Zn2GeSe4 in I-42m by DFT (r2SCAN) -> shear modulus 24 GPa, Young's modulus 60 GPa
herderite (CaBe(PO4)F) by DFT (r2SCAN) -> shear modulus 56.1 GPa, Young's modulus 141 GPa, Poisson ratio 0.25, density 3.06 g/cm³, hydrostatic bulk modulus 92.0 GPa, universal anisotropy index 0.41 [experiment: density = 2.94 g/cm³ (herderite, X-ray)]